Simulation summary

Compound  Symmetry  Method  Result
Ba5Ga2Sb  I4/mcm  r2SCAN meta-GGA  ⟨V_Bader⟩(Ba) 35.4 Å³; ⟨V_Bader⟩(Ga) 43.0 Å³; ⟨V_Bader⟩(Sb) 59.6 Å³
CsVS2O8  P-3, no. 147  r²SCAN+U  ⟨V_Bader⟩(Cs) 36.1 Å³; ⟨V_Bader⟩(V) 8.0 Å³; ⟨V_Bader⟩(S) 3.5 Å³; ⟨V_Bader⟩(O) 15.6 Å³
BiCu2RuO6  C2/c  r²SCAN+U  ⟨V_Bader⟩(Bi) 22.5 Å³; ⟨V_Bader⟩(Cu) 11.0 Å³; ⟨V_Bader⟩(Ru) 9.8 Å³; ⟨V_Bader⟩(O) 12.3 Å³
Pt9Fe2W  P4/mmm, no. 123  r2SCAN meta-GGA  ⟨V_Bader⟩(W) 12.3 Å³; ⟨V_Bader⟩(Fe) 9.8 Å³; ⟨V_Bader⟩(Pt) 16.3 Å³